Simulation summary

| compound | space group | functional | result |
|---|---|---|---|
| tetragonal EuBi3O4Cl3 | I4mm | r2SCAN+rVV10 | number of electrons in occupied 6p states per Bi atom 1.5; EF-referenced center of mass of the occupied Bi 6p partial DOS -6.43 eV; number of electrons in occupied 2p states per O atom 4.7; EF-referenced center of mass of the occupied O 2p partial DOS -5.35 eV; number of electrons in occupied 3p states per Cl atom 5.5; EF-referenced center of mass of the occupied Cl 3p partial DOS -5.18 eV |
| monoclinic C15H18ClF2NO | C2 | r2SCAN+rVV10 | number of electrons in occupied 2p states per N atom 3.3; occupied N 2p band centre relative to the VBM -7.42 eV; number of electrons in occupied 3p states per Cl atom 5.7; occupied Cl 3p band centre relative to the VBM -0.27 eV; number of electrons in occupied 2p states per F atom 5.3; occupied F 2p band centre relative to the VBM -5.91 eV |
| monoclinic La6CoIn2 | C2/m | r²SCAN | number of electrons in occupied 5d states per La atom 2.2; EF-referenced center of mass of the occupied La 5d partial DOS -1.37 eV; number of electrons in occupied 4f states per La atom 0.2; EF-referenced center of mass of the occupied La 4f partial DOS -1.22 eV; number of electrons in occupied 3d states per Co atom 7.8; EF-referenced center of mass of the occupied Co 3d partial DOS -2.44 eV |
| C20H12F6O4 | P-1 | r2SCAN+rVV10 | number of electrons in occupied 2p states per F atom 5.2; occupied F 2p band centre relative to the VBM -5.75 eV |